Simulation summary

formula & symmetry & theory & result \\
\hline
MgSiO3 & Pna2_1 & DFT-r2SCAN & number of 3p electrons per silicon atom in filled states 0.9; barycentre of the filled part of the Si 3p band referenced to the valence band edge E_v -4.35 eV; number of 2p electrons per oxygen atom in filled states 5.3; barycentre of the filled part of the O 2p band referenced to the valence band edge E_v -2.55 eV \\
intermetallic YScAl2 & P4/mmm & DFT-r2SCAN & number of 4d electrons per yttrium atom in filled states 2.4; normalized first moment of the occupied Y 4d projected density of states about E_F -2.27 eV; number of 3d electrons per scandium atom in filled states 1.9; normalized first moment of the occupied Sc 3d projected density of states about E_F -1.77 eV; number of 3p electrons per aluminum atom in filled states 2.2; normalized first moment of the occupied Al 3p projected density of states about E_F -2.47 eV \\
intermetallic La2Ni4Al5 & Fmmm & DFT-r2SCAN & number of 5d electrons per lanthanum atom in filled states 2.4; normalized first moment of the occupied La 5d projected density of states about E_F -2.25 eV; number of 4f electrons per lanthanum atom in filled states 0.2; normalized first moment of the occupied La 4f projected density of states about E_F -1.64 eV; number of 3d electrons per nickel atom in filled states 8.9; normalized first moment of the occupied Ni 3d projected density of states about E_F -1.85 eV \\
C16H12FNO5S & P-1 & r²SCAN+rVV10 & number of 2p electrons per nitrogen atom in filled states 3.5; barycentre of the filled part of the N 2p band referenced to the valence band edge E_v -2.94 eV; number of 3p electrons per sulfur atom in filled states 1.5; barycentre of the filled part of the S 3p band referenced to the valence band edge E_v -7.05 eV; number of 2p electrons per fluorine atom in filled states 5.2; barycentre of the filled part of the F 2p band referenced to the valence band edge E_v -5.55 eV \\